DFT results

Within r2SCAN, aluminum-site germanium in Hf3Rh2Al3 [#189] (substituted fraction x = 1/9) is found to have an a-axis lattice constant of 7.114 Å, a unit-cell parameter c of 3.272 Å, an avg. dopant–NN distance (12 neighbors) of 3.014 Å and a change in average atomic volume of -0.317 %.